CsKNaH3 (space group P21/m) was studied in r2SCAN, where its VB1–VB2 splitting equals 0.35 eV.

MgScO(BO3) (space group Pnma) was studied in r2SCAN, where its hole Fröhlich coupling constant equals 5.69 and its mean energy of the longitudinal polar phonons equals 76 meV.

Within PBEsol, orthorhombic Cs2CdS2 (space group #72) ((010) biaxial strain, ε = -0.8%) (remark: without LO-TO splitting) is found to have a highest phonon wavenumber at q = 0 (without LO–TO splitting) of 271 cm^-1.

orthorhombic CrFe2Zn (space group #35) was studied in r2SCAN, where its product of resistivity and electron mean free path along the least favourable axis equals 31.6 ×10⁻¹⁶ Ω m² and its degree of spin polarization of the current equals 42 %.

Within Boltzmann equation in r2SCAN+rVV10, stannite Cu2ZnSiTe4 is found to have a proportion of κL due to wave-like phonon tunnelling at 300 K (Boltzmann equation, r2SCAN) of 1.10 %, a ratio of largest to smallest principal lattice thermal conductivity at 300 K from the phonon Boltzmann equation at the r²SCAN level of 1.24, a lowest directional κL at 300 K (r2SCAN, phonon BTE) of 8.02 W m-1 K-1, a ⟨Γ/ω⟩ (phonon BTE, r2SCAN, 300 K) of 1.06 % and a mean phonon thermal conductivity κph at 300 K calculated using r2SCAN with van der Waals corrections of 9.29 W m-1 K-1.

orthorhombic MoCrAl4 (space group #47) was studied in r2SCAN, where its B0 equals 115 GPa.

orthorhombic Pd6Ag5Te (space group #71) was studied in r2SCAN, where its shortest Pd–Te distance equals 2.65 Å and its shortest Pd–Ag distance equals 2.71 Å.

Within r2SCAN, orthorhombic HfFeB4 (space group #65) is found to have a bare plasma frequency ωpl of 2.24 eV, a root mean square (RMS) electron velocity on the Fermi surface of 2.74 ×10⁵ m/s, a ρ0 × λ of 28.7 ×10⁻¹⁶ Ω m², a lowest plasma frequency ωp of 2.07 eV, a maximum Drude plasma frequency of 2.44 eV and a figure of merit ρλ along the optimal transport axis of 23.7 ×10⁻¹⁶ Ω m².

Within r2SCAN+rVV10 with HSE06 band edges, S_Cd in tetragonal ordered CdSe0.5S0.5 (space group #115) (in the growth environment that most promotes this defect) is found to have a formation energy in the +2 charge state with the Fermi level at the valence band maximum of 1.57 eV, a formation energy in the +1 charge state with the Fermi level at the valence band maximum of 1.62 eV, a formation energy in the 0 charge state with the Fermi level at the valence band maximum of 2.08 eV, a formation energy in the -1 charge state with the Fermi level at the valence band maximum of 3.52 eV and a formation energy in the -2 charge state with the Fermi level at the valence band maximum of 5.13 eV.

BaLaBi2S6 (space group P21/c) was studied in r2SCAN+rVV10, where its B0 equals 54 GPa.

Within r2SCAN, tetragonal SrPd4Sn2 (space group #140) is found to have a DOS at the Fermi level (SOC included) of 0.38 per eV per atom.

Within r2SCAN, triclinic Pb2Cu7(AsO4)6 (space group #2) is found to have a volume magnetization μ0M of 0.024 T.

Within evGW0@r2SCAN, orthorhombic GeSi5 (space group #21) ((001) biaxial strain, ε = +1.5%) is found to have a calculated band gap of 0.87 eV.

non-crystalline Co0.77Ti0.1B0.13 was studied in r2SCAN (remark: a learned potential made the glass), where its ρ equals 8.02 g/cm³.

tetragonal Nd2Zr2O5S2 (space group #139) was studied in r2SCAN, where its mean atomic volume equals 17.5 Å³/atom.

an aluminum (100) (Fm-3m) contact to Sr2In2O5 (100) (Ima2) was studied in r2SCAN+rVV10 with HSE06 band edges (remark: this method failed a lab check: a barrier's change between two metals on one substrate), where its Schottky barrier Φn equals 0.21 eV and its Schottky barrier Φp equals 2.09 eV.

Within r2SCAN+rVV10 shifted to the HSE06 gap, RbAcSnS4 (space group P21/m) is found to have a long-wavelength limit of the optical refractive index n∞ of 2.16, a high-frequency dielectric constant of 4.65, an optical constant n at 589 nm of 2.24, a long-wavelength birefringence of 0.080, a birefringence value (Δn) at λ = 589 nm of 0.097 and an Abbe number (νd) of 17.

CsNaSeF6 (space group P312) (+1% biaxial strain in the (0001) plane) was studied in PET-MAD-S 1.6 (machine-learned potential), where its E(ε) − E(0) equals 0.486 meV/atom and its avg. in-plane stress (+ = tension) equals 0.382 GPa.

S substituting for Te in AgInSeTe (space group R3m) (1 in 7) was studied in HISS, where its electronic DOS in a window of about ±0.4 eV centered on the Fermi energy equals 0.137 states/eV per atom.

The (V_Mo + N_S) complex in 2H-MoS2 was studied in HSE06 (remark: N_S–v_Mo can rearrange into a lower defect; another spin is within 0.1 eV), where its total spin moment for q = 0 equals 1 μ_B.

Within r2SCAN, hexagonal ordered MoAs0.4P0.6 (space group #187) is found to have an electronic DOS in a window of about ±0.2 eV centered on the Fermi energy of 0.432 states/eV per atom.

monoclinic Cs2Tl3OsO6 (space group #12) was studied in r2SCAN, where its absolute value of the spin moment μS at the Os site (SOC included) equals 0.41 μ_B and its total spin magnetization with SOC equals 0.94 μB per formula unit.

Within r2SCAN shifted to the HSE06 gap + spin-orbit coupling, cubic BiRhTe (space group #198) is found to have a long-wavelength limit of the optical refractive index n∞ of 5.65, a high-frequency dielectric constant of 31.9, an optical constant n at 589 nm of 4.23, a direct absorption edge (α = 1 μm⁻¹) of 0.55 eV, a calculated absorption onset relative to the band gap of 0.26 eV and a direct absorption edge (α = 10 μm⁻¹) of 0.87 eV.

Within r2SCAN, orthorhombic La2PdSn3 (space group #25) is found to have an absorptive part ε2 of the interband dielectric function averaged from 800 to 2500 nm of 31.

cubic Tl4MnPu3O12 (space group #229) was studied in r2SCAN, where its volume magnetization μ0M equals 0.42 T.

Within WC, monoclinic C10H8BrN3O2 (space group #11) (+2% biaxial (001) strain at constant perpendicular cell length) is found to have a calculated minimum vertical band gap of 2.457 eV.

Within r2SCAN, La2Ga2Ge (space group C2/m) is found to have a number of electrons in occupied 4p states per Ga atom of 2.1, a Ga 4p-band center vs. EF (occupied states) of -2.22 eV, a number of electrons in occupied 4s states per Ge atom of 1.2, a Ge 4s-band center vs. EF (occupied states) of -8.84 eV, a number of electrons in occupied 4p states per Ge atom of 2.8 and a Ge 4p-band center vs. EF (occupied states) of -2.81 eV.

Si_B in beta-CaB4O7 (on the 4b lattice site at 0.12, 0.67, 0.49) was studied in HSE06, where its (+1/−1) charge transition level above the VBM equals 6.01 eV, its (+1/−1) charge transition level below the CBM equals 2.58 eV, its (−1/−3) charge transition level above the VBM equals 7.15 eV and its (−1/−3) charge transition level below the CBM equals 1.44 eV.

Within HSE06, orthorhombic LaYRhGe (space group #38) is found to have a lowest ω_opt(Γ) (< 0 if imaginary) of 13.29 cm^-1.

Within PBEsol, trigonal Ta4Nb2C3 (space group #157) is found to have a mean atomic volume of 13.7 Å³/atom.

monoclinic HfTi2PdNi3P4 (space group #6) was studied in r2SCAN, where its unit-cell edge length a equals 6.153 Å, its b equals 3.622 Å, its unit-cell parameter c equals 6.986 Å, its mass density equals 7.258 g/cm³, its ⟨dNN⟩ equals 2.339 Å and its β (conventional cell) equals 90.14 degrees.

The (Mg_Si + Mg_Si) complex in 4H-SiC was studied in r2SCAN (remark: Mg_Si–Mg_Si(-4) may not be converged; Mg_Si–Mg_Si can rearrange into a lower defect), where its (−3/−4) charge transition level above the VBM equals 2.28 eV.